{"formula": "Pd₂LaBaP₂", "sg": "P3̄m1", "xc": "r²SCAN", "cell volume V (6 atoms) [Å³]": 136.5, "volume per atom [Å³]": 22.75}
{"formula": "Ti2ZnC", "sg": "P63/mmc", "xc": "r²SCAN", "cell volume (Z = 2) [Å³]": 109.5}
{"formula": "TlLa₃", "sg": "Pm3̄m", "xc": "r²SCAN", "unit-cell volume (4 atoms) [Å³]": 130.2}
{"formula": "InCdCsBr₂Cl₄", "sg": "C2", "xc": "LDA+U", "conventional cell volume [Å³]": 584.7, "number of formula units Z": 2, "volume per atom [Å³]": 32.49}
{"formula": "BiSbSeTe₂", "sg": "R3m", "xc": "PET-OMat-S+D3(BJ) (machine-learned potential)", "cell volume (hexagonal axes) [Å³]": 459.1, "number of atoms in the cell": 15, "volume per atom [Å³]": 30.61}
{"formula": "Fe₂HfB₂", "sg": "I4/mmm", "xc": "PBEsol", "volume of the conventional unit cell [Å³]": 100.9, "number of formula units Z": 2}
{"formula": "Mg3Cd3Mn2Te8", "sg": "Pmn21", "xc": "r2SCAN+rVV10", "volume of the conventional unit cell [Å³]": 1074, "number of atoms in the cell": 32}
{"formula": "HfZrO", "sg": "P3m1", "xc": "PBEsol", "unit cell volume (Z = 1) [Å³]": 46.10}